First-principles data

- C9H5N [P-1]: r2SCAN+rVV10 unit-cell volume (30 atoms) 321.8 Å³, volume per atom 10.73 Å³